Simulation summary

DFT-r2SCAN gives the (11-20) hexagonal Ta2MnFe3 surface (P63/mmc) a work function Φ of 4.2 eV.

DFT-HSE06 gives a tantalum substitutional on zirconium (Ta_Zr) in a sheet of HfZrSnSe6 (site fraction 1/4) a work function Φ of 5.6 eV.